Formula & Space group & Theory & Result & experiment \\
\hline
AlIrRuHf & F$\bar{4}$3m & r2SCAN & energy above the convex hull 0.0 meV per atom; cohesive energy 6.89 eV atom⁻¹; volumetric mass density 13.58 g/cm³; formation enthalpy with spin-orbit coupling -1.042 eV atom⁻¹ & - \\
C$_{8}$H$_{10}$BaN$_{4}$O$_{8}$ & P$\bar{1}$ & r2SCAN+rVV10 & energy above the convex hull 69 meV per atom; cohesive energy 5.06 eV atom⁻¹; volumetric mass density 2.40 g/cm³ & - \\
NbRb$_{3}$Br$_{6}$ & P2$_{1}$/c & r2SCAN+rVV10 & energy above the convex hull 44 meV per atom; cohesive energy 3.42 eV atom⁻¹; volumetric mass density 3.84 g/cm³ & - \\
Li3Fe2(AsO4)3 & P21/c & r2SCAN+U & energy above the convex hull 8 meV per atom; volumetric mass density 3.86 g/cm³ & - \\
Bi2Cu2O2SeS & P4mm & r2SCAN & energy above the convex hull 0.0 meV per atom; cohesive energy 3.68 eV atom⁻¹; volumetric mass density 8.54 g/cm³; formation enthalpy with spin-orbit coupling -0.636 eV atom⁻¹ & - \\
AmO$_{3}$H$_{3}$ & P6$_{3}$/m & r2SCAN & energy above the convex hull 0.0 meV per atom; cohesive energy 4.39 eV atom⁻¹; volumetric mass density 7.34 g/cm³; formation enthalpy with spin-orbit coupling -1.866 eV atom⁻¹ & formation enthalpy -1343.6 kJ/mol (298.15 K, crystalline, from enthalpy of solution in 6 M HCl, solution calorimetry) \\
UY$_{3}$Rb$_{4}$Te$_{8}$ & R$\bar{3}$m & r2SCAN+rVV10 & energy above the convex hull 2 meV per atom; cohesive energy 4.20 eV atom⁻¹; volumetric mass density 5.18 g/cm³; formation enthalpy with spin-orbit coupling -1.539 eV atom⁻¹ & - \\
Ra$_{2}$CmTaO$_{6}$ & Fm$\bar{3}$m & r2SCAN & energy above the convex hull 0.0 meV per atom; cohesive energy 6.47 eV atom⁻¹; volumetric mass density 9.98 g/cm³; net magnetic moment 7 μB per formula unit; formation enthalpy with spin-orbit coupling -3.286 eV atom⁻¹ & - \\